Calculated properties

With DFT (r2SCAN), we obtain for Nd2Co2Al (Immm, no. 71) a modulus of rigidity (G) of 24.3 GPa, a Young's modulus of 65.7 GPa, a ν of 0.35, a density of 7.01 g/cc, an incompressibility K of 72.0 GPa and a universal anisotropy of 0.37.
With r²SCAN with HSE06 band edges, we obtain for N on Se's site in Cu2HfSe3 (C2/m) (site 4i at 0.08 0 0.83, in the growth that favours it most) an energy of formation for net charge 0 with the electron chemical potential at the VBM of 2.16 eV and an energy of formation for net charge -1 with the electron chemical potential at the VBM of 2.20 eV.
With r²SCAN+U+rVV10, we obtain for NaTl2MnCl5 (Cmc21, no. 36) an abs(m_spin) on Mn (SOC) of 4.51 μB.
Calculations on tricalcium dinitride (111) (Ia-3, no. 206) with DFT (r2SCAN) yield a γ_surf of 0.78 J m-2.
With r²SCAN+U, we obtain for TiVO4 (P2/c, no. 13) an atomic volume of 10.0 Å^3/atom.
Calculations on AgAu2Zn (P4/mmm) with DFT (r2SCAN) yield a bulk modulus K of 130 GPa.
Calculations on NaTl2NbSe4 (I-42m, no. 121) with DFT (PBEsol) yield a lowest zone-center optical phonon frequency (negative if imaginary) of 30.24 1/cm, a relative permittivity εr (electronic contribution, averaged over directions) of 8.476, a polarization-averaged long-wavelength refractive index of 2.911 and a linear birefringence (e-ray index minus o-ray index) of -0.313.
Calculations on NiMoO4 (Cmcm) (at 600 K) with r²SCAN+U yield an upper cut-off frequency enclosing 50% of the integrated spectral thermal conductivity κ(ω) for 100 nm grains of 84 1/cm and an upper cut-off frequency enclosing 90% of the integrated spectral thermal conductivity κ(ω) for 100 nm grains of 248 1/cm.